Computed values

V2MoCr (Fm-3m) was studied in PBEsol+DMFT, where its Sommerfeld coefficient γ equals 8.508 mJ/(mol K²).

a (10-10)-oriented CoAg surface (P-3m1) (4.7 Å thick) was studied in PBEsol+DMFT, where its Sommerfeld coefficient γ equals 81.80 mJ/(mol K²).

Within PBEsol+DMFT, LaRhGa4Si2 (P4/mmm) is found to have a Sommerfeld coefficient γ of 4.512 mJ/(mol K²).

L12 CoPt3 (under biaxial strain of -3% in the (001) plane) was studied in PBEsol+DMFT, where its Sommerfeld coefficient γ equals 75.16 mJ/(mol K²).

Within PBEsol+DMFT, a slab cut parallel to the (001) plane of NiHfAs2 (≈13-Å-thick layer with the outermost As substituted by Sb, indices in the ordered crystal's lattice basis) is found to have a Sommerfeld coefficient γ of 4.464 mJ/(mol K²).

a (100)-oriented SrCuRhSb2 surface (P4/nmm) (4.5 Å thick) was studied in PBEsol+DMFT, where its Sommerfeld coefficient γ equals 6.590 mJ/(mol K²).

Within PBEsol+DMFT, Co2Cu5Al (R-3m) (under uniaxial strain of +1.5% in the [0001] direction) is found to have a Sommerfeld coefficient γ of 70.760 mJ/(mol K²).

Within PBEsol+DMFT, Li2RhGa (F-43m) (under biaxial strain of +1.2% in the (001) plane) is found to have a Sommerfeld coefficient γ of 3.192 mJ/(mol K²).

Within PBEsol+DMFT, Heusler HfNi2Al is found to have a Sommerfeld coefficient γ of 7.848 mJ/(mol K²). Experiment gives it a Sommerfeld coefficient of 10.848 mJ/(mol K²) (Heusler).

Within PBEsol+DMFT, VFeSb (P6_3/mmc) is found to have a Sommerfeld coefficient γ of 17.949 mJ/(mol K²).

Within PBEsol+DMFT, NbS (P-6m2) (+1.5% uniaxial strain along [1-100]) is found to have a Sommerfeld coefficient γ of 3.754 mJ/(mol K²).

Within PBEsol+DMFT, Ti2AgAu3Ga2 (P4mm) is found to have a Sommerfeld coefficient γ of 24.960 mJ/(mol K²).

Within PBEsol+DMFT, MgTi5 (P-6m2) is found to have a Sommerfeld coefficient γ of 13.662 mJ/(mol K²).

NbSn2PtSe8 (P2/m) was studied in PBEsol+DMFT, where its Sommerfeld coefficient γ equals 15.50 mJ/(mol K²).

VNi7 (Fm-3m) (under biaxial strain of +3% in the (001) plane) was studied in PBEsol+DMFT, where its Sommerfeld coefficient γ equals 51.960 mJ/(mol K²).

a (110)-oriented RuPt5 surface (P4/mmm) (3.9 Å thick) was studied in PBEsol+DMFT, where its Sommerfeld coefficient γ equals 21.168 mJ/(mol K²).